DFT results

1. CuMnZn₆ in P4/mmm: r²SCAN magnetic moment 0.43 μB per atom
2. NiRh₂Sr₂ in Cmce: r²SCAN mass per unit volume 6.68 g/cm³, energy relative to competing phases 11 meV atom⁻¹, atomization energy per atom 4.02 eV per atom, N(E_F) 0.50 per eV per atom
3. P42/mnm MgF2(100) on Pnma GaO2H(100): r²SCAN+rVV10 with HSE06 band edges valence band offset of MgF₂ with respect to GaO₂H -2.48 eV, conduction band offset of MgF₂ with respect to GaO₂H 1.63 eV
4. Al₂AsP in P-4m2: HSE06 with spin–orbit coupling electrical conductivity per relaxation time σ/τ of the undoped material at 900 K 5.5e-05 ×10¹⁸ per Ω m s
5. CdS₂Zn in Pmc2₁, S antisite on the Zn site (SZn): DD-RSH-CAM (remark: further charges may be stable) charge-state transition level (+/2+) referenced to the VBM 0.65 eV, charge-state transition level (+/2+) under the CBM 2.60 eV, charge-state transition level (0/+) referenced to the VBM 0.90 eV, charge-state transition level (0/+) under the CBM 2.35 eV, charge-state transition level (2−/0) referenced to the VBM 2.15 eV, charge-state transition level (2−/0) under the CBM 1.10 eV
6. Al₄CoLu in Cmcm: PBEsol+DMFT largest long-lived d-shell local moment in the paramagnetic state 0.044 Bohr magnetons, largest unscreened (instantaneous) d-shell local moment 1.301 Bohr magnetons, quasiparticle mass enhancement 1.109
7. Sr2PtO4 in Cmmm: r²SCAN min. optical phonon freq. at Γ (imag. as negative) 87.18 1/cm
8. Ni12PtGa3 in P4/mmm: r²SCAN shear modulus 89.6 GPa, E-modulus 235 GPa, Poisson's ratio σ 0.31, mass per unit volume 10.2 g/cm³, bulk modulus of elasticity 206 GPa, A^U 0.85
9. CsAl3(Se2O5)3(SeO3)2 in P-62c: r²SCAN energy separation between the two highest valence bands 0.00 eV
10. F₁₁PrZr₂ in Ibam: HSE06 ε_∞ 2.23, n 1.49, refractive index anisotropy (Δn) 0.031, electronic zero-frequency reflectivity R(0) 0.039, electronic contribution to the polarizability 15.0 Å³ per formula unit
11. Sc2RuInC in P4/mmm, (001) surface, ending in RuIn over Sc2C: r²SCAN vacuum work function 4.03 eV
12. CSi₃Tm₅ in P6₃/mcm: r²SCAN volume per atom 20.8 Å³ per atom